DFT results

Task: estimate the r2SCAN result for Ca3Ir3La2O14 (C2/m).
Answer: E_hull 0.0 meV atom⁻¹, E_coh per atom 5.64 eV per atom, D(E_F) 0.07 per eV per atom, unenhanced Sommerfeld coefficient γ 4.0 mJ/(mol K²), ρ 6.85 g/cm3 and SOC-corrected formation energy -2.234 eV per atom

Task: estimate the r2SCAN result for RuSn2Th6 (P-62m).
Answer: E_hull 13 meV atom⁻¹, E_coh per atom 5.86 eV per atom, D(E_F) 0.89 per eV per atom, unenhanced Sommerfeld coefficient γ 18.90 mJ/(mol K²), ρ 10.97 g/cm3 and SOC-corrected formation energy -0.490 eV per atom

Task: estimate the r2SCAN+rVV10 result for InNSnSr2 (P21/m).
Answer: E_hull 59 meV atom⁻¹, E_coh per atom 3.64 eV per atom, D(E_F) 0.04 per eV per atom, unenhanced Sommerfeld coefficient γ 0.50 mJ/(mol K²), ρ 5.18 g/cm3 and SOC-corrected formation energy -0.686 eV per atom

Task: estimate the r2SCAN result for TiCrGe (Pnma).
Answer: E_hull 5 meV atom⁻¹, E_coh per atom 4.46 eV per atom, D(E_F) 0.53 per eV per atom, unenhanced Sommerfeld coefficient γ 3.72 mJ/(mol K²) and ρ 6.29 g/cm3

Q: What does r2SCAN give for Ca3Ga4Mg2 (C2/m)?
A: The E_hull is 40 meV atom⁻¹, the E_coh per atom is 2.76 eV per atom, the D(E_F) is 0.39 per eV per atom, the unenhanced Sommerfeld coefficient γ is 8.19 mJ/(mol K²) and the ρ is 3.44 g/cm3.

Q: What does r2SCAN give for CuPdSe4 (P2/c)?
A: The E_hull is 50 meV atom⁻¹, the E_coh per atom is 3.20 eV per atom, the D(E_F) is 0.66 per eV per atom, the unenhanced Sommerfeld coefficient γ is 9.30 mJ/(mol K²) and the ρ is 6.55 g/cm3.

Q: What does r2SCAN give for IrMgO6Rh (P-31c)?
A: The E_hull is 109 meV atom⁻¹, the E_coh per atom is 4.70 eV per atom, the D(E_F) is 0.53 per eV per atom, the unenhanced Sommerfeld coefficient γ is 11.16 mJ/(mol K²), the ρ is 7.53 g/cm3 and the SOC-corrected formation energy is -1.229 eV per atom.

Q: What does r2SCAN give for Co5Ir6Rh (Immm)?
A: The E_hull is 70 meV atom⁻¹, the E_coh per atom is 5.92 eV per atom, the D(E_F) is 0.84 per eV per atom, the unenhanced Sommerfeld coefficient γ is 23.6 mJ/(mol K²), the ρ is 16.61 g/cm3 and the SOC-corrected formation energy is 0.052 eV per atom.

Task: estimate the r2SCAN result for AgLaPd (Pmma).
Answer: E_hull 51 meV atom⁻¹, E_coh per atom 4.22 eV per atom, D(E_F) 0.60 per eV per atom, unenhanced Sommerfeld coefficient γ 4.26 mJ/(mol K²) and ρ 8.24 g/cm3

Q: What does r2SCAN+rVV10 give for Pt2Te3 (R-3m)?
A: The E_hull is 0.0 meV atom⁻¹, the E_coh per atom is 4.37 eV per atom, the D(E_F) is 0.26 per eV per atom, the unenhanced Sommerfeld coefficient γ is 3.05 mJ/(mol K²), the ρ is 10.69 g/cm3 and the SOC-corrected formation energy is -0.387 eV per atom.

Q: What does r2SCAN give for Pd5Pt4V (C2/m)?
A: The E_hull is 17 meV atom⁻¹, the E_coh per atom is 5.01 eV per atom, the D(E_F) is 0.94 per eV per atom, the unenhanced Sommerfeld coefficient γ is 22.1 mJ/(mol K²), the ρ is 15.22 g/cm3 and the SOC-corrected formation energy is -0.214 eV per atom.

Task: estimate the r2SCAN result for CeNi3 (P63/mmc).
Answer: E_hull 0.0 meV atom⁻¹, E_coh per atom 4.81 eV per atom, D(E_F) 0.91 per eV per atom, unenhanced Sommerfeld coefficient γ 8.56 mJ/(mol K²) and ρ 9.28 g/cm3

Task: estimate the r2SCAN result for In9La11Zn4 (Cmmm).
Answer: E_hull 33 meV atom⁻¹, E_coh per atom 3.51 eV per atom, D(E_F) 0.58 per eV per atom, unenhanced Sommerfeld coefficient γ 32.9 mJ/(mol K²) and ρ 6.84 g/cm3

Q: What does r2SCAN give for Rh3RuSi4Y2 (P-4m2)?
A: The E_hull is 2 meV atom⁻¹, the E_coh per atom is 6.10 eV per atom, the D(E_F) is 0.37 per eV per atom, the unenhanced Sommerfeld coefficient γ is 8.7 mJ/(mol K²) and the ρ is 7.11 g/cm3.

Task: estimate the r2SCAN+rVV10 result for Sr2RhBiN (P4/mmm).
Answer: E_hull 69 meV atom⁻¹, E_coh per atom 4.16 eV per atom, D(E_F) 0.51 per eV per atom, unenhanced Sommerfeld coefficient γ 6.05 mJ/(mol K²), ρ 6.86 g/cm3 and SOC-corrected formation energy -0.757 eV per atom

Task: estimate the r2SCAN result for Ni2Rh7Ru2 (P-1).
Answer: E_hull 49 meV atom⁻¹, E_coh per atom 5.41 eV per atom, D(E_F) 1.15 per eV per atom, unenhanced Sommerfeld coefficient γ 29.7 mJ/(mol K²) and ρ 11.9 g/cm3

Task: estimate the r2SCAN result for Ca2RhPt4Ge3 (P-4m2).
Answer: E_hull 107 meV atom⁻¹, E_coh per atom 5.14 eV per atom, D(E_F) 0.53 per eV per atom, unenhanced Sommerfeld coefficient γ 12.6 mJ/(mol K²), ρ 10.73 g/cm3 and SOC-corrected formation energy -0.725 eV per atom

Q: What does r2SCAN give for CsRb14Tl27 (P-62m)?
A: The E_hull is 0.0 meV atom⁻¹, the E_coh per atom is 1.78 eV per atom, the D(E_F) is 0.40 per eV per atom, the unenhanced Sommerfeld coefficient γ is 39.5 mJ/(mol K²), the ρ is 6.76 g/cm3 and the SOC-corrected formation energy is -0.213 eV per atom.

Task: estimate the r2SCAN result for Y3RhIrPtZn3 (P-6).
Answer: E_hull 6 meV atom⁻¹, E_coh per atom 4.73 eV per atom, D(E_F) 0.56 per eV per atom, unenhanced Sommerfeld coefficient γ 11.88 mJ/(mol K²), ρ 9.22 g/cm3 and SOC-corrected formation energy -0.826 eV per atom

Q: What does r2SCAN give for ZrTiAg2Ge4 (P4mm)?
A: The E_hull is 125 meV atom⁻¹, the E_coh per atom is 4.24 eV per atom, the D(E_F) is 0.41 per eV per atom, the unenhanced Sommerfeld coefficient γ is 7.68 mJ/(mol K²) and the ρ is 7.74 g/cm3.

Task: estimate the r2SCAN result for AgAlMg (Amm2).
Answer: E_hull 23 meV atom⁻¹, E_coh per atom 2.85 eV per atom, D(E_F) 0.25 per eV per atom, unenhanced Sommerfeld coefficient γ 1.80 mJ/(mol K²) and ρ 4.85 g/cm3

Q: What does r2SCAN give for Mn13Si2 (P-1)?
A: The E_hull is 80 meV atom⁻¹, the E_coh per atom is 3.49 eV per atom, the D(E_F) is 0.64 per eV per atom, the unenhanced Sommerfeld coefficient γ is 22.8 mJ/(mol K²) and the ρ is 6.50 g/cm3.

Task: estimate the r2SCAN result for MgSn3Y (Pbcm).
Answer: E_hull 74 meV atom⁻¹, E_coh per atom 3.51 eV per atom, D(E_F) 0.45 per eV per atom, unenhanced Sommerfeld coefficient γ 5.30 mJ/(mol K²), ρ 6.13 g/cm3 and SOC-corrected formation energy -0.390 eV per atom

Q: What does r2SCAN give for La2Pd4InSi3 (P-4m2)?
A: The E_hull is 38 meV atom⁻¹, the E_coh per atom is 4.95 eV per atom, the D(E_F) is 0.54 per eV per atom, the unenhanced Sommerfeld coefficient γ is 12.8 mJ/(mol K²) and the ρ is 7.74 g/cm3.